Computed values

| crystal | symmetry | functional | result |
|---|---|---|---|
| HgS | #156 | MACE-MPA-0 (machine-learned potential) | unit-cell volume (28 atoms) 760.1 Å³ |
| alpha-Zn₃P₂ | - | DFT-PBEsol | unit-cell volume (40 atoms) 715.6 Å³ |
| K2CrTiN4 | I-4 | DFT-PBE | unit-cell volume 266.1 Å³; number of formula units Z 2 |
| B2 AlNi | - | PET-MAD-S 1.6 (machine-learned potential) | unit-cell volume 23.46 Å³; number of formula units Z 1 |
| ZrBeB | #187 | PET-MAD-S 1.6 (machine-learned potential) | unit-cell volume (3 atoms) 35.43 Å³ |
| CdTi₃C₂ | #156 | DFT-r2SCAN | unit-cell volume (18 atoms) 241.4 Å³; volume per atom 13.41 Å³ |
| RbNa2CoO2 | I4/mmm | DFT-r2SCAN | unit-cell volume 203.4 Å³; number of atoms in the cell 12; volume per atom 16.95 Å³ |
| NbTiHfN₃ | #107 | DFT-PBEsol | unit-cell volume (Z = 2) 126.0 Å³ |